SnGa2CdAs4 (space group I-42m) was studied in r2SCAN + SOC (remark: The undoped crystal's own electrons and holes change the coefficient by 10 μV/K or more up to 10¹⁹ per cm³ at 600 K and up to 10¹⁹ at 900 K, and the second set's often at heavier doping and lower temperature too. Those values, of which some even have their sign reversed, hang on the gap, and on giving electrons and holes the same relaxation time. r2SCAN usually makes a gap too narrow. HSE06 gives these bands a gap of 0.57 eV), where its intrinsic electrical conductivity divided by the relaxation time at 300 K equals 0.016 ×10¹⁸ per Ω m s, its intrinsic electrical conductivity divided by the relaxation time at 600 K equals 0.29 ×10¹⁸ per Ω m s and its intrinsic electrical conductivity divided by the relaxation time at 900 K equals 0.91 ×10¹⁸ per Ω m s. Al6NiPtTi4 (space group Imm2) was studied in MACE-MPA-0 (machine-learned potential), where its formation energy from the elements equals -0.54 eV per atom. Within r2SCAN, Sc2S3O9 (space group P63/m) is found to have a hull distance of 107 meV per atom, an energy of cohesion of 5.21 eV per atom and a mass per unit volume of 2.56 g cm⁻³. K5HCl4 (space group R-3m) was studied in r2SCAN+rVV10, where its formation energy from the elements equals -1.88 eV per atom.